compound, symmetry, theory, result
SnICl, #62, optB86b-vdW, unit cell volume 372.6 Å³; number of atoms in the cell 12
beta-CuBr, -, PBE, unit cell volume (Z = 2) 93.89 Å³
CdCuO2, #123, rev-vdW-DF2, unit cell volume (4 atoms) 46.77 Å³
Zr2Ir6B, #225, HSE06, unit cell volume 521.5 Å³; number of atoms in the cell 36
Hf2SiPTe2, #115, LDA, unit cell volume 125.9 Å³; number of atoms in the cell 6; volume per atom 20.98 Å³
BaNiF6, #166, r2SCAN+U, "unit cell volume (hexagonal axes, Z = 3) 323.3 Å³"
LiCuGa2S4, #82, r2SCAN, unit cell volume (Z = 2) 306.4 Å³
CdZn2In2O6, R3m, r2SCAN, "unit cell volume (hexagonal axes, Z = 3) 443.6 Å³; volume per atom 13.44 Å³"
Sn7Ge3PbSi, #156, PET-MAD-S 1.6 (machine-learned potential), unit cell volume (12 atoms) 376.8 Å³; volume per atom 31.40 Å³
TiTa2Nb3, #123, r2SCAN, unit cell volume (Z = 1) 107.1 Å³
AuAg3, P-6m2, AM05, unit cell volume 66.77 Å³; number of formula units Z 1
MoSi2-type Ti2Pd, -, MS-B86bl, unit cell volume (Z = 2) 96.10 Å³; volume per atom 16.02 Å³
Pb2CdTe3, #164, PBEsol, unit cell volume (6 atoms) 187.1 Å³
La6As2SbP3, #12, r2SCAN, unit cell volume (Z = 2) 712.3 Å³
LaIrIn4, #63, r2SCAN, unit cell volume (Z = 4) 573.1 Å³
Ga3P2Sb, #156, revPBE+D3(BJ), unit cell volume 138.0 Å³; number of atoms in the cell 6
Mg2Cd2TeS3, #8, HSE06, unit cell volume 421.4 Å³; number of formula units Z 2
KCaI3, #161, r2SCAN+rVV10, unit cell volume (hexagonal axes) 1285 Å³; number of formula units Z 6; volume per atom 42.82 Å³
NiAs-type IrSn, -, PW91, unit cell volume (Z = 2) 80.25 Å³
CuCdAlS3, #8, HSE06, unit cell volume (Z = 2) 248.9 Å³
ZrSnSe4, #164, PBE+D3(BJ), unit cell volume (12 atoms) 298.7 Å³
GeF2, #225, LDA, unit cell volume 155.7 Å³; number of atoms in the cell 12
LaYTl2Te3S, Pm, PBEsol, unit cell volume 263.4 Å³; number of atoms in the cell 8; volume per atom 32.92 Å³
Li2TlAsS4, #121, OFR2, unit cell volume 349.0 Å³; number of formula units Z 2; volume per atom 21.81 Å³
YTaO4, I41/amd, PBEsol, unit cell volume 347.1 Å³; number of formula units Z 4
La5Mo4O16, #1, r2SCAN+U, unit cell volume (Z = 1) 333.8 Å³; volume per atom 13.35 Å³
CdZnSe2, #156, PET-MAD-S 1.6 (machine-learned potential), unit cell volume 102.8 Å³; number of atoms in the cell 4
Hf2TaV3C4, #5, r2SCAN+D3(BJ), unit cell volume (Z = 2) 246.9 Å³; volume per atom 12.35 Å³
RbAgAc2Se4, #166, r2SCAN+rVV10, unit cell volume (hexagonal axes) 753.6 Å³; number of formula units Z 3
CdIn4As4Se, #160, r2SCAN+rVV10, "unit cell volume (hexagonal axes, 30 atoms) 846.0 Å³"
YbGaAl, #186, BEEF-vdW, unit cell volume 127.3 Å³; number of formula units Z 2
In3Ga2AlAs6, C2, PBEsol, unit cell volume 607.7 Å³; number of atoms in the cell 24